Within PBEsol, with the gap widened to HSE06's, orthorhombic gallium sesquisulfide (Ga$_{2}$S$_{3}$) (Imm2, no. 44) is found to have an electronic permittivity with the gap widened to HSE06's of 5.2 and a static permittivity with the gap widened to HSE06's of 9.0.